First-principles data

Compound; Space group; Method; Result
CsSbPoO6; No. 74; DFT (r2SCAN); "shortest Sb–O bond length 1.95 Å; shortest Po–O bond length 2.03 Å; shortest Cs–O bond length 3.16 Å"
ThCr2Si2-type KNi2Se2; No. 139; DFT (r2SCAN); "shortest Ni–Se bond length 2.39 Å; shortest K–Se bond length 3.37 Å"
CrRh; No. 51; DFT (r2SCAN); shortest Cr–Rh bond length 2.62 Å
Hf2Mo; No. 139; DFT (r2SCAN); shortest Hf–Mo bond length 2.84 Å
Sr2Au4Zn3In; No. 115; DFT (r2SCAN); "shortest Au–Zn bond length 2.54 Å; shortest Au–In bond length 2.74 Å; shortest Sr–Au bond length 3.39 Å"
ordered W0.5Mo0.5Si2; No. 123; DFT (r2SCAN); "nearest-neighbour Si–Si distance 2.57 Å; shortest Mo–Si bond length 2.61 Å; shortest W–Si bond length 2.61 Å"
Tl2Zr3OF12; No. 166; DFT (r2SCAN); "shortest Zr–F bond length 2.00 Å; shortest Zr–O bond length 2.07 Å; shortest Tl–F bond length 2.72 Å"
KBiCrCl6; C2/c; r2SCAN+U+rVV10; "shortest Cr–Cl bond length 2.41 Å; shortest Bi–Cl bond length 2.63 Å; shortest K–Cl bond length 3.06 Å"
MgNiIrAl; F-43m; DFT (r2SCAN); "shortest Mg–Ir bond length 2.59 Å; shortest Mg–Ni bond length 2.59 Å; shortest Ni–Al bond length 2.59 Å"
YScI6; No. 5; r2SCAN+rVV10; "shortest Sc–I bond length 2.89 Å; shortest Y–I bond length 3.01 Å"
YZr3F15; No. 2; DFT (r2SCAN); "shortest Zr–F bond length 1.99 Å; shortest Y–F bond length 2.22 Å"
C8H8CuN2O6; No. 14; r2SCAN+rVV10; "shortest H–O bond length 1.02 Å; shortest H–C bond length 1.09 Å; shortest N–C bond length 1.15 Å; shortest C–O bond length 1.25 Å; shortest Cu–O bond length 1.91 Å"
ordered Ba0.6Ca0.4; No. 63; DFT (r2SCAN); "nearest-neighbour Ca–Ca distance 4.18 Å; shortest Ba–Ca bond length 4.22 Å"
CeTeO5; C2/c; DFT (r2SCAN); "shortest Te–O bond length 1.88 Å; shortest Ce–O bond length 2.12 Å"
Sc3Au11; No. 71; DFT (r2SCAN); "nearest-neighbour Au–Au distance 2.72 Å; shortest Sc–Au bond length 2.78 Å"
Sr6CaMg2; No. 12; DFT (r2SCAN); "shortest Ca–Mg bond length 3.54 Å; shortest Sr–Mg bond length 3.73 Å"
C15H15Br2Cu2N3O3; No. 2; r2SCAN+rVV10; "shortest H–C bond length 1.08 Å; shortest N–C bond length 1.29 Å; shortest C–O bond length 1.33 Å; nearest-neighbour C–C distance 1.39 Å; shortest N–Cu bond length 1.91 Å; shortest Cu–Br bond length 2.36 Å"
Dy4CoCd; No. 216; DFT (r2SCAN); "shortest Dy–Co bond length 2.73 Å; nearest-neighbour Cd–Cd distance 3.01 Å; shortest Dy–Cd bond length 3.22 Å"
V5W5Mo2; No. 12; DFT (r2SCAN); "shortest V–W bond length 2.64 Å; shortest V–Mo bond length 2.66 Å"
RuSbO4; No. 13; DFT (r2SCAN); "shortest Sb–O bond length 1.97 Å; shortest Ru–O bond length 2.00 Å"
Li4Co3OF11; No. 1; r2SCAN+U; "shortest Li–F bond length 1.85 Å; shortest Co–F bond length 1.86 Å; shortest Co–O bond length 1.86 Å"
NbV6W; No. 38; DFT (r2SCAN); "nearest-neighbour V–V distance 2.58 Å; shortest V–W bond length 2.61 Å; shortest Nb–V bond length 2.63 Å"
GdCr2Si2; No. 139; DFT (r2SCAN); "nearest-neighbour Si–Si distance 2.40 Å; shortest Cr–Si bond length 2.49 Å; shortest Gd–Si bond length 3.08 Å"
CaRh4Zn8; I4/mmm; DFT (r2SCAN); "shortest Rh–Zn bond length 2.54 Å; shortest Ca–Zn bond length 2.81 Å"
Tm3O4Cl; No. 63; DFT (r2SCAN); "shortest Tm–O bond length 2.11 Å; shortest Tm–Cl bond length 3.08 Å"
SrLa8; No. 139; DFT (r2SCAN); "nearest-neighbour La–La distance 3.40 Å; shortest Sr–La bond length 3.88 Å"
Sr2Cu3Ge; No. 69; DFT (r2SCAN); "shortest Cu–Ge bond length 2.42 Å; shortest Sr–Cu bond length 3.24 Å"
La3Mg3Pd2Pt; No. 189; DFT (r2SCAN); "shortest Mg–Pt bond length 2.75 Å; shortest Mg–Pd bond length 3.03 Å; shortest La–Pd bond length 3.12 Å"
LaPrI6; No. 38; r2SCAN+rVV10; "shortest Pr–I bond length 3.17 Å; shortest La–I bond length 3.19 Å"
Ca2Cu2Al; No. 15; DFT (r2SCAN); "shortest Cu–Al bond length 2.54 Å; shortest Ca–Cu bond length 3.03 Å"
Na2Mo2O7; Cmce; DFT (r2SCAN); "shortest Mo–O bond length 1.72 Å; shortest Na–O bond length 2.36 Å"
Cr3Pd7; C2/m; DFT (r2SCAN); shortest Cr–Pd bond length 2.68 Å